Calculated properties

chalcopyrite cadmium silicon arsenide | Boltzmann equation in r2SCAN+rVV10 | highest-to-lowest directional ratio of lattice thermal conductivity κ<sub>l</sub> at 300 K obtained by solving the BTE with r2SCAN force constants: 1.14 | 300 K lattice thermal conductivity (LTC) in the lowest-κ direction from r2SCAN Boltzmann transport calculations: 6.92 W/(m·K) | mode-averaged phonon linewidth normalized by frequency at 300 K in r2SCAN with van der Waals corrections: 1.0 % | directionally averaged lattice thermal conductivity κ<sub>L</sub> at 300 K from the r2SCAN phonon BTE: 7.55 W/(m·K)
ordered Sc<sub>1.5</sub>Al<sub>0.5</sub>N (P6<sub>3</sub>/mmc) | Boltzmann equation in r2SCAN (remark: without scattering by electrons; metallic, and in good metals electrons carry most of the heat; the lattice part leaves out scattering by electrons, so may be too high) | highest-to-lowest directional ratio of lattice thermal conductivity κ<sub>l</sub> at 300 K obtained by solving the BTE with r2SCAN force constants: 1.67 | 300 K lattice thermal conductivity (LTC) in the lowest-κ direction from r2SCAN Boltzmann transport calculations: 7.03 W/(m·K) | κ<sub>l</sub>,avg at T = 300 K (r²SCAN): 10.18 W/(m·K)
silicon telluride (Si<sub>2</sub>Te<sub>3</sub>) (P-31m) | Boltzmann equation in r2SCAN+rVV10 (remark: without scattering by electrons) | highest-to-lowest directional ratio of lattice thermal conductivity κ<sub>l</sub> at 300 K obtained by solving the BTE with r2SCAN force constants: 4.59 | 300 K lattice thermal conductivity (LTC) in the lowest-κ direction from r2SCAN Boltzmann transport calculations: 0.99 W/(m·K) | directionally averaged lattice thermal conductivity κ<sub>L</sub> at 300 K from the r2SCAN phonon BTE: 3.36 W/(m·K)
TlMn<sub>2</sub>Se<sub>4</sub> (P2/m) | Boltzmann equation in r2SCAN (remark: without scattering by electrons or spins; metallic, and in good metals electrons carry most of the heat; the lattice part leaves out scattering by electrons, so may be too high) | highest-to-lowest directional ratio of lattice thermal conductivity κ<sub>l</sub> at 300 K obtained by solving the BTE with r2SCAN force constants: 5.21 | 300 K lattice thermal conductivity (LTC) in the lowest-κ direction from r2SCAN Boltzmann transport calculations: 0.26 W/(m·K) | κ<sub>l</sub>,avg at T = 300 K (r²SCAN): 0.891 W/(m·K)
CdInAlS<sub>4</sub> (I-4) | Boltzmann equation in r2SCAN+rVV10 | highest-to-lowest directional ratio of lattice thermal conductivity κ<sub>l</sub> at 300 K obtained by solving the BTE with r2SCAN force constants: 1.15 | 300 K lattice thermal conductivity (LTC) in the lowest-κ direction from r2SCAN Boltzmann transport calculations: 5.83 W/(m·K) | mode-averaged phonon linewidth normalized by frequency at 300 K in r2SCAN with van der Waals corrections: 1.5 % | directionally averaged lattice thermal conductivity κ<sub>L</sub> at 300 K from the r2SCAN phonon BTE: 6.12 W/(m·K)